{"formula": "CuNbS3", "sg": "Pnma", "case": "interstitial Nb", "xc": "HSE06", "remark": "further charges may be stable", "E(4+/3+) - E_VBM [eV]": 0.35, "E_CBM - E(4+/3+) [eV]": 0.67}
{"formula": "ScHfPt₄Si₂", "sg": "Amm2", "xc": "r2SCAN", "shear modulus G [GPa]": 87.0, "E [GPa]": 229, "Poisson's ratio (μ)": 0.32, "mass per unit volume [g/cm^3]": 13.9, "incompressibility K [GPa]": 205, "universal anisotropic index": 0.37}
{"formula": "Y3Ni2Cu", "sg": "P4/mmm", "xc": "r2SCAN", "absorptive part of the interband relative permittivity at 3 eV": 8.3, "absorptive part of the interband relative permittivity at 5 eV": 12}
{"formula": "C8H6FNO", "sg": "P21", "xc": "r2SCAN+rVV10", "number of 2p electrons per carbon atom in filled states": 2.6, "occupied C 2p band center relative to the valence band maximum [eV]": -5.53, "number of 1s electrons per hydrogen atom in filled states": 0.6, "occupied H 1s band center relative to the valence band maximum [eV]": -6.68, "number of 2p electrons per oxygen atom in filled states": 4.7, "occupied O 2p band center relative to the valence band maximum [eV]": -3.89}
{"formula": "CePtSnH₂", "sg": "P6₃/mmc", "xc": "r2SCAN", "electronic density of states N(EF) with SO coupling [per eV per atom]": 0.36}
{"formula": "Rb₂NaRhCl₆", "sg": "P-3m1", "xc": "HSE06", "theoretical lowest direct bandgap [eV]": 3.46, "theoretical band gap including spin-orbit coupling [eV]": 3.38}
{"formula": "In₃GaO₆", "sg": "Pna2₁", "xc": "the study of doping limits (r2SCAN, against HSE06's band edges)", "p-type doping limit relative to the valence band maximum [eV]": 1.26, "depth of the n-type pinning level below the bottom of the conduction band [eV]": -1.69}
{"formula": "P4/nmm LaOF(001) on Pnma CaSnO3(010)", "xc": "r2SCAN+rVV10", "work of separation [J m⁻²]": 2.18, "smallest cross-interface atomic separation [Å]": 2.04, "dipole potential step across the interface [eV]": 0.12}
{"formula": "Y3GeTe2", "sg": "C2/m", "xc": "r2SCAN+rVV10", "optical absorption per unit volume of a small spherical particle in water between 400 and 700 nm [μm²/μm³]": 14, "optical absorption per unit volume of a small spherical particle in water between 700 and 1350 nm [μm²/μm³]": 9.0}
{"formula": "Na[B(OH)₃][B₃O₃F₂(OH)₂]", "sg": "P-1", "xc": "HSE06", "theoretical lowest direct bandgap [eV]": 8.17, "theoretical band gap including spin-orbit coupling [eV]": 8.14}
{"formula": "Sr₂PtRhO₆", "sg": "C2/m", "xc": "HSE06", "theoretical lowest direct bandgap [eV]": 1.37}
{"formula": "TmCuGe", "sg": "P63/mmc", "xc": "r2SCAN", "color coordinate L*": 79, "CIELAB a*": 1, "CIELAB b*": 17, "C* (CIELAB color)": 17}